Compound; Symmetry; Functional; Remark; Result
1T-PtSe₂; #164; r2SCAN+D4; -; "unit cell volume (Z = 1) 64.68 Å³; volume per atom 21.56 Å³"
Lu₂RuAl; #123; r2SCAN; -; "unit cell volume 80.04 Å³; number of formula units Z 1"
Cu₂CdSiO₄; #31; SG4; -; "unit cell volume 187.7 Å³; number of atoms in the cell 16"
Mg₂ZnN₂; #139; PBEsol; -; "unit cell volume 118.5 Å³; number of formula units Z 2"
HfMn₃Fe₃Si₅Ge; #1; PBEsol; not the ground state; "unit cell volume 160.2 Å³; number of formula units Z 1"
Si₂₈C₃N; #217; B3LYP; -; "unit cell volume 1133 Å³; number of atoms in the cell 64; volume per atom 17.71 Å³"
Zr₆CoPd₂; #189; r2SCAN; -; "unit cell volume 176.3 Å³; number of formula units Z 1; volume per atom 19.59 Å³"
LaV₂Si₂C; #123; LDA; -; "unit cell volume (Z = 1) 88.48 Å³; volume per atom 14.75 Å³"
rock-salt InN; -; LAK; -; "unit cell volume 104.1 Å³; number of formula units Z 4"
VCrPt₆; #187; r2SCAN; -; "unit cell volume 118.6 Å³; number of formula units Z 1"
Ni₂PdSi₄; #8; MACE-MPA-0 (machine-learned potential); -; "unit cell volume (14 atoms) 195.9 Å³; volume per atom 13.99 Å³"
ordered AlP₀.₄As₀.₆; #8; PBEsol; -; "unit cell volume 437.9 Å³; number of atoms in the cell 20"
Ba₆In₂O₈(O₂); #87; r2SCAN; -; unit cell volume (Z = 2) 688.0 Å³
In3Se; R-3m; HSE06; -; unit cell volume (hexagonal axes, Z = 3) 323.4 Å³
RhCuAl₄; #12; MACE-MPA-0 (machine-learned potential); -; unit cell volume (12 atoms) 170.5 Å³
Li₃Ga₂; #166; PBE; -; "unit cell volume (hexagonal axes) 229.0 Å³; number of formula units Z 3"
Sr2Ag3In; Cm; PBEsol; -; "unit cell volume 306.4 Å³; number of atoms in the cell 12"
Ca₂N; #166; optB86b-vdW; -; unit cell volume (hexagonal axes, Z = 3) 209.2 Å³
WFe5Al4; P4/mmm; EAM (force field); -; "unit cell volume 135.9 Å³; number of atoms in the cell 10"
Ti₂WNi; #123; LDA; -; "unit cell volume 55.92 Å³; number of formula units Z 1"
Ca₅Ga₆O₁₄; #36; r2SCAN; -; unit cell volume (100 atoms) 1356 Å³
beta-CuBr; #186; PBE+D3(BJ); -; "unit cell volume (4 atoms) 89.84 Å³; volume per atom 22.46 Å³"
Cu₂TiN₂; #164; r2SCAN+SOC; -; unit cell volume (Z = 1) 50.54 Å³
Ba₂Cu₃Ga; #25; r2SCAN; -; unit cell volume (6 atoms) 152.7 Å³
CaInGaTe₂S₂; #1; PBEsol; -; "unit cell volume (Z = 1) 199.9 Å³; volume per atom 28.56 Å³"
UPtAs₂; #129; r2SCAN; doubtful; unit cell volume (8 atoms) 154.1 Å³
Co₃In₂Te₂; #166; PBEsol; -; "unit cell volume (hexagonal axes) 381.9 Å³; number of formula units Z 3; volume per atom 18.19 Å³"
V₂MoCoIr₂Si₃; #38; PBEsol; -; unit cell volume (Z = 2) 237.1 Å³
Au₂CuSn₃; #187; MACE-MPA-0 (machine-learned potential); -; "unit cell volume (12 atoms) 268.5 Å³; volume per atom 22.38 Å³"
Ba₆Ni₂S₇O; #5; PBEsol; -; "unit cell volume 838.7 Å³; number of formula units Z 2"
Na₃SbSe₄; #121; MACE-MPA-0 (machine-learned potential); -; "unit cell volume (16 atoms) 534.6 Å³; volume per atom 33.41 Å³"
ZnSnBi2; I-42d; r2SCAN; -; "unit cell volume 555.2 Å³; number of atoms in the cell 16"